First-principles data

Formula, Theory, Log10 of the holes per cm³, Log10 of the compensating charge per cm³, Log10 of the solubility per cm³, Supersaturation [eV]
"3C-SiC:B ([B] = 10^19 cm⁻³, growth temperature 1800 °C, anion share 0.9)", VASP (PBEsol with hybrid band edges), 18.49, 17.14, 18.82, 0.0956